Calculated properties

Calculations on infinite-layer LaNiO2 with revTPSS (remark: in its own antiferromagnetic order) yield a magnetic moment of 0.00 μB/formula unit.

Calculations on Rb2AgF6 (#139) with r2SCAN yield a magnetic moment of 0.00 μB/formula unit.

Calculations on CaRu2Ga2B (#123) with r2SCAN yield a magnetic moment of 0.00 μB/formula unit.

Calculations on VMnB (#63) with PBE yield a magnetic moment of 0.00 μB/formula unit.